Q: What does HSE06 + SOC give for n-type carriers in rankinite (Ca3Si2O7)?
A: The Seebeck coefficient at 900 K (doping 1e+18 per cm³) is -553 μV/K, the Seebeck coefficient at 900 K (doping 1e+19 per cm³) is -356 μV/K and the Seebeck coefficient at 900 K (doping 1e+20 per cm³) is -172 μV/K.

Q: What does DFT (r2SCAN) give for Sr2Au7In [P-4m2, tetragonal]?
A: The bulk modulus is 77 GPa.

Task: estimate the DFT (r2SCAN) result for a sodium–vacancy defect pair (Na_Ca–V_Ca) in CaF2 [Fm-3m, cubic] (remark: the host may rearrange around Na_Ca–v_Ca(0); the host may rearrange around Na_Ca–v_Ca(-1)).
Answer: transition level above valence band (0/-1) 0.46 eV

Q: What does DFT (r2SCAN) give for Mg3TeO6 [R-3] (at 300 K)?
A: The median free path (heat carriers) is 44 nm, the median speed (heat carriers) is 4.1 km/s and the median lifetime (heat carriers) is 9.9 ps.

Task: estimate the DFT (r2SCAN) result for the (10-11) facet of Nb2RhAl3 [P6_3/mmc, hexagonal] (top layer Rh, then 2 Al and, on the other side, top layer 2 Al, then Nb).
Answer: mean surface energy 2.39 J/m² and mean tensile surface stress averaged over directions 2.5 N/m

Task: estimate the r2SCAN+U result for pyrochlore Y2Mn2O7.
Answer: site moments (Mn) 2.71 μB

Task: estimate the hybrid DFT (HSE06) result for TiSeS [P21/m].
Answer: calculated least direct gap 0.43 eV, calculated band gap with spin-orbit coupling 0.07 eV and calculated least direct gap with spin-orbit coupling 0.36 eV

Q: What does DFT (PBEsol) give for AuGa4AlSb6 [P3m1]?
A: The lowest optical phonon at the zone centre (negative if imaginary) is 21.94 cm⁻¹.

Task: estimate the DFT (r2SCAN) result for SrTi2Pt2 [I4/mmm, tetragonal].
Answer: states at Fermi level with spin-orbit coupling 0.65 per eV per atom

Q: What does hybrid DFT (HSE06) give for CaAg2SiSe3S [P1, triclinic]?
A: The calculated band gap is 1.5 eV.

Q: What does DFT (r2SCAN) give for Zn4SSeTe2 [R3m]?
A: The lattice constant a is 4.127 Å and the lattice constant c is 40.33 Å.

Task: estimate the DFT (r2SCAN) result for PuRu3B2 [P6/mmm, hexagonal].
Answer: calculated band gap 0.0 eV

Task: estimate the hybrid DFT (HSE06) result for CsRb2CrH6 [Fm-3m, cubic].
Answer: calculated band gap 4.4 eV

Task: estimate the DFT (r2SCAN) result for TiAlSi [Cmcm].
Answer: electrons per atom (filled shells, Ti 3d) 3.1, band centre from the Fermi level (filled shells, Ti 3d) -1.99 eV, electrons per atom (filled shells, Al 3p) 2.2, band centre from the Fermi level (filled shells, Al 3p) -3.90 eV, electrons per atom (filled shells, Si 3p) 2.8 and band centre from the Fermi level (filled shells, Si 3p) -3.98 eV

Q: What does DFT (r2SCAN) give for Zr2Rh3Pd3 [Pmmm, orthorhombic]?
A: The largest atomic moment is 0.34 μB, the magnetisation is 0.10 T, the size of the spin polarisation at Fermi level is 9 % and the lead of parallel spins over the best other order is 4 meV per magnetic atom.

Task: estimate the DFT (r2SCAN) result for SrMn2As2 [I4/mmm, tetragonal].
Answer: bulk modulus 51 GPa